Simulation summary

When trigonal Zr2SnS6 in P-3m1 is calculated with rev-vdW-DF2, the effective mass of electrons is 0.53 m_e. When hexagonal Sr(SeH)I in P63mc is calculated with r2SCAN + spin-orbit coupling, the valence-band spin splitting is 0.00 meV and the conduction band spin-splitting energy is 0.00 meV. We ran DFT-r2SCAN on a (310) slab of orthorhombic MgCd2S3 in Cmc21 (MgCd2S3-terminated, with MgCd2S3 beneath) and found that its offset of occupied surface levels above the VB edge is 0.25 eV and its directionally averaged tensile surface stress is -0.1 N/m. When a Mo(Ta) center in tetragonal TaNb2W5 in I4/mmm (1/4 substitution) is calculated with DFT-PBEsol, the electronic DOS in a window of about ±0.4 eV centered on the Fermi energy is 0.471 states/eV per atom. We ran r2SCAN+rVV10 on orthorhombic (NH4)2MoS4 in Pnma and found that its calculated direct band gap is 1.71 eV. When orthorhombic SrPtBi3 in Pmn21 is calculated with r2SCAN+rVV10, the (ρλ)_max (worst transport axis) is 26.8 ×10⁻¹⁶ Ω m². When ScRh3P2 in C2/m is calculated with DFT-r2SCAN, the reflectance (λ = 450 nm) is 47 %, the reflectance (λ = 550 nm) is 51 %, the reflectance (λ = 633 nm) is 52 % and the reflectance (λ = 650 nm) is 52 %. When orthorhombic Ba5Al2Se8 in Cmce is calculated with r2SCAN+rVV10, the m*_DOS (electrons) is 1.0 m_e, the effective density of states in the conduction band at 300 K is 2.6e+19 cm⁻³, the gap to the next-higher conduction band is 0.23 eV, the valence-band hole effective mass is 1.8 m_e, the valence-band density-of-states effective mass is 2.8 m_e and the valence-band effective DOS at 300 K is 1.2e+20 cm⁻³. We ran DFT-r2SCAN on Sc4RuTe in P21/m and found that its ε2^inter(3 eV) is 15 and its ε2^inter(5 eV) is 7.9. When orthorhombic AcTaO4 in Cmc21 is calculated with DFT-HSE06, the heat of formation is -3.4 eV atom⁻¹. We ran DFT-r2SCAN on a neutral Vac(Ga) center in a sheet of GaAlSe3 (simulation box of 30 atoms) (remark: doubtful) and found that its E_vac − E_CBM is 5.4 eV. When monoclinic YSc3S6 in P21/m is calculated with derived from AMSET without the carriers' screening of phonons (r2SCAN's bands fitted to HSE06's, with spin-orbit coupling), and from the phonons' Boltzmann equation (r2SCAN+rVV10), the n-type zT_max at 900 K with κ_lat extrapolated from 300 K is 0.231.